Computed values

S_Si at the Al(001)/Si(001) interface, 1.69×10¹⁴ cm⁻² by r²SCAN (remark: the contact is strongly strained; the reference site may not be converged; a lone dopant may differ; an idealized interface; this method failed its lab check) → E_seg (from bulk Si) -2.51 eV
Ti in place of Ni at the interface of NiGe(101) on Ge(111), 1.79×10¹⁴ per cm² by HSE (remark: an idealized interface; the same calculation in r2SCAN failed its lab check) → segregation energy from bulk NiGe -0.84 eV
substitutional Ga on the Si site at the NiSi(212)/Si(001) interface, 1.69×10¹⁴ cm⁻² by r²SCAN (remark: the contact is strongly strained; an idealized interface; this method failed its lab check) → E_seg (from bulk Si) -0.90 eV, segregation energy from bulk NiSi -0.25 eV, partitioning energy (bulk NiSi minus bulk Si) -0.65 eV
Pt-for-Ti substitution at the TiSi/Si interface, TiSi(001) ∥ Si(111), 1.95×10¹⁴ cm⁻² by r²SCAN (remark: another sort of site lies lower; the contact is strongly strained; an idealized interface; this method failed its lab check) → segregation energy from bulk TiSi -0.48 eV